Calculated properties

Formula & Symmetry & Theory & Remark & Result \\
\hline
LiAlC & Pnma & HSE & - & volume of the conventional unit cell (12 atoms) 119.0 Å³; volume per atom 9.920 Å³ \\
In2Ga2AlAs5 & R3m & GGA-PBEsol & - & volume of the conventional unit cell (hexagonal axes) 745.9 Å³; number of formula units Z 3 \\
YZrN2 & P4/mmm & DFT-LDA & - & volume of the conventional unit cell (Z = 1) 50.14 Å³; volume per atom 12.54 Å³ \\
Rb$_{3}$K$_{3}$Hg$_{3}$Te$_{2}$Se & Imm2 & SevenNet-l3i5+D3(BJ) (machine-learned potential) & doubtful: it relaxed to a cell whose proportions differ from the given one's by over 8% & volume of the conventional unit cell (24 atoms) 856.7 Å³; volume per atom 35.70 Å³ \\
Ba$_{4}$C$_{26}$F$_{5}$ & P$\bar{6}$ & r²SCAN & - & volume of the conventional unit cell 418.6 Å³; number of formula units Z 1 \\
Y$_{6}$Rh$_{2}$Al$_{5}$SnGe$_{4}$ & Amm2 & HSE & - & volume of the conventional unit cell (Z = 2) 715.4 Å³ \\
wurtzite GaP & - & r2SCAN+rVV10 & - & volume of the conventional unit cell (Z = 2) 80.33 Å³; volume per atom 20.08 Å³ \\
Zr$_{4}$N & Pm$\bar{3}$m & PET-OMat-S (machine-learned potential) & - & volume of the conventional unit cell (5 atoms) 94.92 Å³ \\
MgHg3SeTe3 & R3m & r²SCAN & - & volume of the conventional unit cell (hexagonal axes) 797.4 Å³; number of formula units Z 3 \\
Pb$_{3}$Ge$_{2}$SeTe$_{4}$ & R3m & PET-OMAD-S (machine-learned potential) & - & volume of the conventional unit cell (hexagonal axes, Z = 3) 875.9 Å³; volume per atom 29.20 Å³ \\
tetragonal Fe$_{2}$As & - & OFR2 & - & volume of the conventional unit cell 78.18 Å³; number of atoms in the cell 6 \\
ZrTiZn10 & C2/m & r²SCAN & - & volume of the conventional unit cell 361.4 Å³; number of atoms in the cell 24 \\